Calculated properties

compound	space group	method	remark	enthalpy of formation [eV atom⁻¹]	measured
MgLa2FeO6 (magnesium lanthanum iron oxide)	#148	GGA-PBEsol	-	-2.81	-
Na2MgI4 (sodium magnesium iodide)	#139	r²SCAN	-	-1.34	-
Ag4SbTe2	#5	r²SCAN+rVV10	-	0.05	-
Rb2SrMgBi2 intermetallic	#115	GGA-PBEsol	-	-0.58	-
RbLuNiS3 (rubidium lutetium nickel sulfide)	#11	r²SCAN+rVV10	-	-1.52	-
Sr2Rh2Al intermetallic	#71	r²SCAN	-	-0.53	-
RbKTl2Au4Te4	#12	TM	doubtful: it includes the strain energy of another functional's geometry	-0.34	-
Ti2VO5 (titanium vanadium oxide)	#15	r²SCAN	-	-3.11	-
YNi4Si (yttrium nickel silicide)	#65	r²SCAN	-	-0.59	-
CoSi2 (cobalt silicide)	#58	RPA@r²SCAN	-	-0.07	CoSi2 (Fm-3m): formation enthalpy = -103 kJ/mol
MgCu2Ga intermetallic	#194	r²SCAN	-	-0.18	-
NiCu3Ga2 intermetallic	#164	rev-vdW-DF2	doubtful: it includes the strain energy of another functional's geometry	0.05	-